Within r2SCAN, MnScInS4 (Imma) is found to have a manganese electric field gradient (V_zz) of 1.53 ×10²¹ V/m², a quadrupole asymmetry parameter for manganese of 0.24, a Mn quadrupolar coupling constant C_Q (absolute value) of 12.2 MHz, a position of the highest-frequency peak in the manganese NQR spectrum of 3.62 MHz, a scandium electric field gradient (V_zz) of -0.58 ×10²¹ V/m² and a quadrupole asymmetry parameter for scandium of 0.53.
Li4MnBr6F (F-43m) was studied in r²SCAN+U+rVV10, where its lithium electric field gradient (V_zz) equals -0.10 ×10²¹ V/m², its quadrupole asymmetry parameter for lithium equals 0.00, its Li quadrupolar coupling constant C_Q (absolute value) equals 0.099 MHz, its position of the highest-frequency peak in the lithium NQR spectrum equals 0.050 MHz, its manganese electric field gradient (V_zz) equals 0.00 ×10²¹ V/m² and its bromine electric field gradient (V_zz) equals 26.4 ×10²¹ V/m².
NH4PO2N2H4 (P21/c) was studied in r²SCAN+rVV10, where its phosphorus electric field gradient (V_zz) equals -1.92 ×10²¹ V/m² and its quadrupole asymmetry parameter for phosphorus equals 0.57.
Within r2SCAN, Ag2Zn5Ga (I4mm) is found to have a silver electric field gradient (V_zz) of 0.58 ×10²¹ V/m², a quadrupole asymmetry parameter for silver of 0.99, a gallium electric field gradient (V_zz) of -4.94 ×10²¹ V/m², a quadrupole asymmetry parameter for gallium of 0.00, a Ga quadrupolar coupling constant C_Q (absolute value) of 20.4 MHz and a position of the highest-frequency peak in the gallium NQR spectrum of 10.2 MHz.
Within r2SCAN, Ba2Au7Bi (P-4m2) is found to have a barium electric field gradient (V_zz) of 3.76 ×10²¹ V/m², a quadrupole asymmetry parameter for barium of 0.21, a Ba quadrupolar coupling constant C_Q (absolute value) of 21.5 MHz, a position of the highest-frequency peak in the barium NQR spectrum of 10.8 MHz, a bismuth electric field gradient (V_zz) of -53.3 ×10²¹ V/m² and a quadrupole asymmetry parameter for bismuth of 0.00.
Within r²SCAN+rVV10, Cs3NaTe2 (Ibam) is found to have a sodium electric field gradient (V_zz) of -0.163 ×10²¹ V/m², a quadrupole asymmetry parameter for sodium of 0.02, a Na quadrupolar coupling constant C_Q (absolute value) of 0.409 MHz, a position of the highest-frequency peak in the sodium NQR spectrum of 0.204 MHz, a tellurium electric field gradient (V_zz) of 6.26 ×10²¹ V/m² and a quadrupole asymmetry parameter for tellurium of 0.63.
Within r2SCAN, BaY4Si5O17 (P2_1/m) is found to have a barium electric field gradient (V_zz) of 9.37 ×10²¹ V/m², a quadrupole asymmetry parameter for barium of 0.37, a Ba quadrupolar coupling constant C_Q (absolute value) of 53.5 MHz and a position of the highest-frequency peak in the barium NQR spectrum of 27.4 MHz.
Within r²SCAN+rVV10, ScSI (Pmmn) is found to have a scandium electric field gradient (V_zz) of 0.37 ×10²¹ V/m², a quadrupole asymmetry parameter for scandium of 0.29, a Sc quadrupolar coupling constant C_Q (absolute value) of 1.94 MHz, a position of the highest-frequency peak in the scandium NQR spectrum of 0.413 MHz, a sulfur electric field gradient (V_zz) of 0.70 ×10²¹ V/m² and a quadrupole asymmetry parameter for sulfur of 0.98.
Within r2SCAN, C40 niobium digermanide is found to have a niobium electric field gradient (V_zz) of 1.73 ×10²¹ V/m², a quadrupole asymmetry parameter for niobium of 0.20, a Nb quadrupolar coupling constant C_Q (absolute value) of 13.4 MHz, a position of the highest-frequency peak in the niobium NQR spectrum of 2.22 MHz, a germanium electric field gradient (V_zz) of -8.79 ×10²¹ V/m² and a quadrupole asymmetry parameter for germanium of 0.66.
RhPt2Cu (P4/mmm) was studied in r2SCAN, where its rhodium electric field gradient (V_zz) equals 0.86 ×10²¹ V/m², its quadrupole asymmetry parameter for rhodium equals 0.00, its copper electric field gradient (V_zz) equals 0.33 ×10²¹ V/m², its quadrupole asymmetry parameter for copper equals 0.00, its Cu quadrupolar coupling constant C_Q (absolute value) equals 1.78 MHz and its position of the highest-frequency peak in the copper NQR spectrum equals 0.889 MHz.
Within r²SCAN+U+rVV10, TlCrH2Cl8 (P-1) is found to have a thallium electric field gradient (V_zz) of 13.1 ×10²¹ V/m², a quadrupole asymmetry parameter for thallium of 0.91, a chromium electric field gradient (V_zz) of 1.72 ×10²¹ V/m², a quadrupole asymmetry parameter for chromium of 0.09, a Cr quadrupolar coupling constant C_Q (absolute value) of 6.23 MHz and a position of the highest-frequency peak in the chromium NQR spectrum of 3.12 MHz.
Within r2SCAN, Ag3Ga (Pmmn) is found to have a gallium electric field gradient (V_zz) of -1.02 ×10²¹ V/m², a quadrupole asymmetry parameter for gallium of 0.55, a Ga quadrupolar coupling constant C_Q (absolute value) of 4.21 MHz and a position of the highest-frequency peak in the gallium NQR spectrum of 2.21 MHz.
WPd4Au (Pmmm) was studied in r2SCAN, where its tungsten electric field gradient (V_zz) equals 7.33 ×10²¹ V/m².
Within r2SCAN, SrAg2SiSe2S2 (C2) is found to have a silicon electric field gradient (V_zz) of 1.04 ×10²¹ V/m², a quadrupole asymmetry parameter for silicon of 0.49, a selenium electric field gradient (V_zz) of 22.2 ×10²¹ V/m², a quadrupole asymmetry parameter for selenium of 0.72, a sulfur electric field gradient (V_zz) of 9.57 ×10²¹ V/m² and a quadrupole asymmetry parameter for sulfur of 0.66.
Within r²SCAN+rVV10, Tl2WCl8 (C2/m) is found to have a thallium electric field gradient (V_zz) of 22.6 ×10²¹ V/m², a quadrupole asymmetry parameter for thallium of 0.26, a tungsten electric field gradient (V_zz) of 10.3 ×10²¹ V/m² and a quadrupole asymmetry parameter for tungsten of 0.77.
Within r²SCAN+rVV10, InTaOBr2Cl2 (C2) is found to have a bromine electric field gradient (V_zz) of 17.2 ×10²¹ V/m², a quadrupole asymmetry parameter for bromine of 0.59, a Br quadrupolar coupling constant C_Q (absolute value) of 129 MHz, a position of the highest-frequency peak in the bromine NQR spectrum of 68.0 MHz, a chlorine electric field gradient (V_zz) of 7.16 ×10²¹ V/m² and a quadrupole asymmetry parameter for chlorine of 0.68.